| crystal | space group | method | result |
|---|---|---|---|
| AlMg2NaSe4 | I-42m | HSE06 | volume of the unit cell 421.9 Å³; number of formula units Z 2 |
| Rh6V7 | R-3m | PBEsol | cell volume V (hexagonal axes, Z = 3) 537.8 Å³ |